Compound & Space group & Theory & Result \\
\hline
La2CoIr4P3 & No. 115 & r2SCAN & cell volume (Z = 1) 169.8 Å³ \\
Ti3O5 & No. 15 & r2SCAN+U & cell volume 416.0 Å³; number of formula units Z 4 \\
Sc3MgB8 & No. 191 & r2SCAN & cell volume 119.3 Å³; number of atoms in the cell 12 \\
Nb3N2 & No. 167 & PBEsol & cell volume (hexagonal axes, 30 atoms) 365.4 Å³ \\
BeHgS2 & No. 26 & r2SCAN & cell volume (8 atoms) 155.2 Å³ \\
Ge2Zn2STe3 & No. 123 & r2SCAN & cell volume (8 atoms) 187.9 Å³ \\
ScNbO4 & No. 63 & r2SCAN & cell volume (Z = 4) 340.1 Å³ \\
ordered Mg0.75Cd0.25Po & No. 121 & r2SCAN+rVV10 & cell volume (16 atoms) 586.9 Å³; volume per atom 36.68 Å³ \\
SrCd2P2 & No. 164 & r2SCAN & cell volume (Z = 1) 120.1 Å³ \\
ordered Cd0.5Zn0.5Te & No. 160 & PET-OMAD-S (machine-learned potential) & cell volume (hexagonal axes, 12 atoms) 372.9 Å³ \\
CsI & No. 225 & PBE+D3(BJ) & cell volume 458.0 Å³; number of formula units Z 4 \\
CsMoO2F3 & Imma & r2SCAN & cell volume 514.1 Å³; number of atoms in the cell 28 \\